{"formula": "KFeTe2", "sg": "C2/m", "xc": "r2SCAN meta-GGA", "unit cell volume (Z = 4) [Å³]": 562.7}